First-principles data

ZnCo₄MgB₄ (space group P2/c); r2SCAN meta-GGA; G 88 GPa; modulus of elasticity in tension 219 GPa
PtNi (space group Pm); r2SCAN meta-GGA; volume 13.3 Å3/atom
Ni₂Ca (101̄0) (space group P6₃/mmc), 13.0 Å film; r2SCAN meta-GGA; vacuum work function 2.84 eV
ordered Zr₀.₅Ti₁.₅Sb (space group Pmc2₁); r2SCAN meta-GGA; minimum titanium–antimony bond distance d_min 2.81 angstrom; nearest-neighbour Ti–Ti distance 2.86 angstrom; minimum zirconium–antimony bond distance d_min 2.96 angstrom
GdYSe2F2 (space group P4mm); r2SCAN meta-GGA; E above hull 20 meV per atom; cohesive energy of the solid 5.67 eV atom⁻¹; ρ 6.79 g/cm³
BaSiO₃ (space group R3̄m), H interstitial defect, in the growth that favours it most; r2SCAN with HSE06 band edges; formation energy at the VBM for charge state +1 -1.14 eV; formation energy at the VBM for charge state 0 2.91 eV; formation energy at the VBM for charge state -1 5.20 eV
C₅H₁₁MnNO₆ (space group Cc); r2SCAN+U+rVV10; G 9.1 GPa; modulus of elasticity in tension 24.5 GPa; lateral contraction ratio ν 0.34; ρ 1.77 g/cm³; bulk modulus −V(∂P/∂V) 24.1 GPa; universal elastic anisotropy index 2.3
ZrY₂N₃ (space group P3̄m1), at 12 GPa; HSE06 hybrid DFT (remark: without LO-TO splitting); highest phonon wavenumber at q = 0 (without LO–TO splitting) 559 1/cm
PtBa₂F₆ (space group Cmce); r2SCAN meta-GGA; high-frequency relative permittivity 2.51; ionic dielectric constant 4.65; real part of the refractive index 1.59; optical anisotropy Δn 0.007; reflectance in the transparent region below the gap 0.051; electronic polarizability 13.3 Å³ per formula unit
InSc₆As₂Te₃ (space group C2/m); r2SCAN meta-GGA; lightness in the CIE L*a*b* color space 65; a* coordinate in CIELAB color space 2; b* value -2; C* 3
Zr₂HfC₃ (space group P3̄m1), dilute-limit Cu incorporation; r2SCAN meta-GGA; E_sol(Cu) 1.79 eV; Cu solution enthalpy at saturation 1.82 eV; Cu solute misfit volume ΔV 9.9 Å3; heat of solution at saturation minus that from the element 0.03 eV
TaHf₂Mg₃N₆ (space group C2/m); r2SCAN meta-GGA; Hf 5d PDOS at E_F (states/eV/Hf atom) 0.23; Ta 5d PDOS at E_F (states/eV/Ta atom) 0.75; N 2p PDOS at E_F (states/eV/N atom) 0.075